crystal & symmetry & method & result \\
\hline
BaCd$_2$AgZn & Fmm2 & HISS & volume of the conventional unit cell 528.0 Å³; number of formula units Z 4 \\
Ca$_2$ZrTiSi$_2$O$_{10}$ & P$\bar{1}$ & DFT-r2SCAN & volume of the conventional unit cell (16 atoms) 193.8 Å³; volume per atom 12.11 Å³ \\